Crystal  Symmetry  Case  Theory  Remark  Result
CuGaBrCl3  P1, #1  -  r2SCAN+rVV10  -  energy of formation -1.1 eV/atom
MgZnTe2  I-42d  Te on Zn's site  r2SCAN+rVV10 with HSE06 band edges  -  transition level above valence band (-1/-2) 1.68 eV; transition level below conduction band (-1/-2) 1.11 eV
BaLaAuSe2S  Cmcm, #63  -  r2SCAN + spin-orbit coupling  -  valence spin splitting 0.00 meV; valence spin splitting coefficient α 0.00 eV Å; conduction spin splitting 0.00 meV; conduction spin splitting coefficient α 0.00 eV Å
BaSr3Bi2O (barium strontium bismuth oxide)  I4mm, #107  -  r2SCAN+rVV10 and r2SCAN  signs depend on the cell's orientation  piezoelectric stress coefficient (e15) 0.10 C/m²; piezoelectric stress coefficient (e31) 0.10 C/m²; piezoelectric stress coefficient (e33) -1.04 C/m²
BaSi6N8  Imm2  Si vacancy, site 4d at 0 0.37 0.48  r2SCAN with HSE06 band edges  -  unpaired electrons (charge +4) 0.00; unpaired electrons (charge +2) 0.00; unpaired electrons (charge +1) 1; unpaired electrons (charge 0) 0.00; unpaired electrons (charge -1) 1; unpaired electrons (charge -2) 0.00
C19H11NO2  Pc, #7  -  r2SCAN + spin-orbit coupling  -  valence spin splitting 0.00 meV; conduction spin splitting 0.00 meV
ordered CuInSe0.5S1.5  C2, #5  point defect V_In  r2SCAN with HSE06 band edges  further charges may be stable  transition level above valence band (0/-1) 0.23 eV; transition level below conduction band (0/-1) 0.86 eV; transition level above valence band (-1/-3) 0.80 eV; transition level below conduction band (-1/-3) 0.29 eV
tetragonal GeP  -  point defect V_P (q = 0), supercell of 32 atoms, under germanium-rich conditions  HSE06  doubtful: it includes the strain energy of another functional's geometry  defect formation energy 1.4 eV